Simulation summary

Task: estimate the r²SCAN result for SrBiO2F [P21/m, #11].
Answer: shear modulus 20.6 GPa, Young's modulus 53.3 GPa, Poisson ratio 0.29, density 6.10 g/cm³, hydrostatic bulk modulus 36.1 GPa and universal anisotropy index 2.0

Task: estimate the r²SCAN result for AlP (aluminum monophosphide) [P42/mnm, #136].
Answer: shear modulus 35 GPa and Young's modulus 91 GPa

Task: estimate the r2SCAN+U result for Na2Ti3Cl8 [C2/m, #12].
Answer: shear modulus 9.9 GPa, Young's modulus 26.2 GPa, Poisson ratio 0.32, density 2.47 g/cm³, hydrostatic bulk modulus 24.7 GPa and universal anisotropy index 0.84

Q: What does r²SCAN give for Y3Ru3Zn [Cmcm, #63]?
A: The shear modulus is 30.0 GPa, the Young's modulus is 82.0 GPa, the Poisson ratio is 0.37, the density is 7.30 g/cm³, the hydrostatic bulk modulus is 102 GPa and the universal anisotropy index is 0.55.

Task: estimate the r2SCAN+U result for LiNi16IrO18 [Cm, #8].
Answer: shear modulus 97 GPa and Young's modulus 251 GPa

Q: What does r2SCAN+rVV10 give for Os3AsP5 [Pmn21, #31]?
A: The shear modulus is 166 GPa and the Young's modulus is 397 GPa.

Task: estimate the r²SCAN result for Sc7As2Te2 [Imm2].
Answer: shear modulus 46.1 GPa, Young's modulus 116 GPa, Poisson ratio 0.26, density 4.92 g/cm³, hydrostatic bulk modulus 78.6 GPa and universal anisotropy index 0.36

Q: What does r2SCAN+rVV10 give for BaZrSe3 (barium zirconium selenide) [Pnma, #62]?
A: The shear modulus is 28.5 GPa, the Young's modulus is 71.9 GPa, the Poisson ratio is 0.26, the density is 5.66 g/cm³, the hydrostatic bulk modulus is 49.6 GPa and the universal anisotropy index is 0.77.

Q: What does r²SCAN give for Sr2V2O7 (distrontium divanadate) [P-1, #2]?
A: The shear modulus is 36.9 GPa, the Young's modulus is 95.2 GPa, the Poisson ratio is 0.29, the density is 4.10 g/cm³, the hydrostatic bulk modulus is 73.7 GPa and the universal anisotropy index is 0.86.

Q: What does r²SCAN give for Mg3Pd12Sn [P4/mmm, #123]?
A: The shear modulus is 43.8 GPa, the Young's modulus is 120 GPa, the Poisson ratio is 0.37, the density is 9.89 g/cm³, the hydrostatic bulk modulus is 149 GPa and the universal anisotropy index is 1.8.

Task: estimate the r²SCAN result for CaPtGaSn [Amm2, #38].
Answer: shear modulus 40.1 GPa, Young's modulus 102 GPa, Poisson ratio 0.28, density 8.44 g/cm³, hydrostatic bulk modulus 71.6 GPa and universal anisotropy index 0.98

Q: What does r2SCAN+U give for WSiO5 [Cc]?
A: The shear modulus is 51 GPa and the Young's modulus is 113 GPa.